First-principles data

| compound | space group | case | theory | CBM effective mass [m0] |
|---|---|---|---|---|
| chalcopyrite AgAlS<sub>2</sub> | I-42d | applied [110]–[001] shear of +3% | HSE | 0.24 |
| CaNiCl<sub>6</sub> | R-3 | - | r²SCAN | 2.88 |